DFT results

Pd3Fe7 [C2/m], no spin; LDA (remark: doubtful: it includes the strain energy of another functional's geometry); energy difference E − E(FM start) 88.12 meV per Fe atom